First-principles data

LiSrWF8 [I-4] by r2SCAN+U → field gradient Vzz (Li) 0.23 ×10²¹ V/m², field gradient's asymmetry (Li) 0.00, quadrupole coupling size (Li) 0.226 MHz, highest NQR line (Li) 0.113 MHz, field gradient Vzz (Sr) -6.28 ×10²¹ V/m², field gradient's asymmetry (Sr) 0.00
Cr2AlC(0001)/CaF2(111) stack by r2SCAN+rVV10 → shortest distance across 2.09 Å, interface dipole 1.78 eV
barium monoferrite (BaFe2S4) [#87] by GW (G0W0@r2SCAN) → theoretical band gap 2.18 eV
La2Ir3AgAs4 [P-4m2] by r2SCAN meta-GGA → shear modulus 49.1 GPa, Young's modulus 132 GPa, Poisson ratio 0.34, density 10.8 g/cm³, hydrostatic bulk modulus 140 GPa, universal anisotropy index 0.11
B11 TiAu [#129] by DFT (PBEsol) (remark: without LO-TO splitting) → highest zone-center phonon frequency 288 cm⁻¹
Fe2Pd3Cu [P4/mmm] by r2SCAN meta-GGA → states at the Fermi level 0.66 per eV per atom
monoclinic zirconium trisulphide [#11], substitutional N impurity at the S site (N_S), site 2e at 0.63 0.25 0.83, in the growth that favours it most by r2SCAN+rVV10 with HSE06 band edges → formation energy with Fermi level in mid gap 2.51 eV
triclinic tungsten trichloride [#1] by r2SCAN+U+rVV10 → mean Bader basin volume (W) 14.1 Å³, mean Bader basin volume (Cl) 26.3 Å³
orthorhombic Zr5Si2Bi2 [#64] by r2SCAN meta-GGA → reflectance (450 nm) 41 %, reflectance (550 nm) 45 %, reflectance (633 nm) 47 %, reflectance (650 nm) 48 %
ScAuP2 [P4/nmm] by r2SCAN meta-GGA → permittivity at 633 nm (ε1) 5.1, permittivity at 633 nm (ε2) 23
LaNiRhSnP [P4/nmm] by r2SCAN meta-GGA → states at the Fermi level per eV per atom of its element (P 3p) 0.39
triclinic C12H16Br2O2 [#2] by r2SCAN+rVV10 → energy above hull 165 meV/atom, cohesive energy 4.52 eV/atom, density 1.89 g/cm³
tetragonal BaPd2As2 (barium palladium arsenide) [#123] by r2SCAN meta-GGA → field gradient Vzz (Ba) -4.62 ×10²¹ V/m², field gradient's asymmetry (Ba) 0.00, quadrupole coupling size (Ba) 26.4 MHz, highest NQR line (Ba) 13.2 MHz, field gradient Vzz (As) 11.9 ×10²¹ V/m², field gradient's asymmetry (As) 0.00
CoAl(110) on ZrO2(−111) (baddeleyite structure) by r2SCAN+rVV10 with HSE06 band edges → electron barrier 1.46 eV
triclinic Ca3MgFe2(CO3)6 [#2] by r2SCAN+U → mean Bader basin volume (Ca) 11.9 Å³, mean Bader basin volume (Mg) 4.7 Å³, mean Bader basin volume (Fe) 9.6 Å³, mean Bader basin volume (C) 3.1 Å³, mean Bader basin volume (O) 13.8 Å³
monoclinic CuCdAlTe3 (copper cadmium aluminum telluride) [#8], hole carriers by r2SCAN + spin-orbit coupling (remark: The undoped crystal's own electrons and holes change the coefficient by 10 μV/K or more up to 10¹⁸ per cm³ at 900 K, and the second set's often at heavier doping and lower temperature too. Those values hang on the gap, and on giving electrons and holes the same relaxation time. r2SCAN usually makes a gap too narrow. HSE06 gives these bands a gap of 1.36 eV) → highest power factor over relaxation time (with a coefficient of at least 100 microvolt per K, 300 K) 6.6 ×10¹⁰ W/(m K² s)
monoclinic Tl3TmSb2Se6 [#12] by HSE06 hybrid DFT (remark: 4f levels left out) → theoretical band gap 1.06 eV
CaCu2O4 [I41/a], F on O's site by r2SCAN with HSE06 band edges → zero phonon line (hole capture at charge 0) 1.58 eV, relaxation energy (hole capture at charge 0) 0.11 eV, emission peak if radiative (hole capture at charge 0) 1.47 eV, emission width at 300 K (hole capture at charge 0) 0.18 eV
hexagonal RbGe3NbO9 [#188] by r2SCAN meta-GGA (remark: signs depend on the cell's orientation) → Pockels coefficient (r22) -0.89 pm/V
trigonal Mo2CrS2Se4 [#156], -3% biaxial strain in the (0001) plane by rVV10 (remark: not the ground state; doubtful; without LO-TO splitting) → highest zone-center phonon frequency 462 cm⁻¹
monoclinic NaGeTaO5 [#15] by r2SCAN meta-GGA → strongest infrared line 525 cm-1, strongest infrared line's intensity 1538 km/mol, total infrared intensity 9287 km/mol, highest polar longitudinal frequency 909 cm-1
alpha-BaZn2As2 by r2SCAN meta-GGA → nearest neighbours (Zn–As) 2.50 Å, nearest neighbours (Ba–As) 3.28 Å
K3HTe [Pm-3m] by r2SCAN+rVV10 shifted to the HSE06 gap → onset of direct absorption at 10 per μm 4.19 eV, direct absorption at 589 nm 0.00 per μm, efficiency of an ideal solar cell 0.5 μm thick by direct absorption 0.0 %
rhombohedral Y-V-Fe compound Y2V2Fe15 [#166] by r2SCAN meta-GGA → magnetisation 1.44 T, spin polarisation at Fermi level -32 %